Formula; Symmetry; Method; Result
LiNiPd2; No. 139; r2SCAN; magnetic moment per formula unit 1.4 μB
BiZnInOF6; No. 14; r²SCAN+rVV10; total spin moment per formula unit 0.00 μB
CaMoO3; Pnma; r²SCAN+U; total spin moment per formula unit 0.00 μB
Mg2SiTe4; No. 82; r²SCAN+rVV10; net magnetic moment 0.00 μB/formula unit